AgSnCrSe3 [Cmcm] | r²SCAN | magnetic moment: 0.50 μB/atom